Calculated properties

## Ba3In2O6 (I4/mmm)
r2SCAN results
conventional cell volume: 382.4 Å³
number of atoms in the cell: 22
volume per atom: 17.38 Å³

## Sr2AuAs (Fm-3m)
r2SCAN results
cell volume V: 440.7 Å³
number of formula units Z: 4
volume per atom: 27.54 Å³

## InO4W (P2/c, no. 13)
r2SCAN results
unit cell volume (24 atoms): 327.1 Å³

## AsB4N3 (P-43m, no. 215)
PET-OMAD-S+D3(BJ) (machine-learned potential) results
conventional cell volume (Z = 1): 60.73 Å³
volume per atom: 7.591 Å³

## HgMgTe3Zn (Imm2, no. 44)
PET-OMAD-S (machine-learned potential) results
cell volume: 382.8 Å³
number of atoms in the cell: 12
volume per atom: 31.90 Å³

## cubic O3SrTi
PBEsol results
unit cell volume (5 atoms): 59.13 Å³

## zinc blende AlP (F-43m, no. 216)
PBEsol results
unit cell volume (8 atoms): 163.7 Å³

## CoSiZr (Pnma, no. 62)
r2SCAN results
unit-cell volume (Z = 4): 177.2 Å³